DFT results

Crystal	Symmetry	Theory	Cell volume per atom [Å³ per atom]
orthorhombic CaPd3Al5	No. 63	r²SCAN	18
NaBe4As3	P4/mmm	CHGNet 0.3.0 (machine-learned potential)	16
rhombohedral In5B2N5P2	No. 160	rev-vdW-DF2	14
monoclinic Y2Ni2Al	No. 15	r²SCAN	19
tetragonal La4Te7	No. 111	r2SCAN+rVV10	34
tetragonal MgCdGe2P4	No. 82	r2SCAN+rVV10	22
orthorhombic Cs7TaP4	No. 31	r2SCAN+rVV10	38
tetragonal TiRh4	No. 87	PET-MAD-S 1.6 (machine-learned potential)	14
monoclinic Ba4Sn2Sb5	No. 10	GGA-PBEsol	34
orthorhombic NaCePd2In4	No. 38	r²SCAN	23
monoclinic Cu3Ag2Zn4	No. 12	r²SCAN	14
orthorhombic InGaCl4	No. 62	r2SCAN+rVV10	28